1. ZrSnS3 (Pnma, No. 62): DFT-r2SCAN unit cell volume (Z = 4) 499.6 Å³
2. rock-salt SnP (Fm-3m, No. 225): PBE+D3(BJ) unit cell volume (8 atoms) 167.5 Å³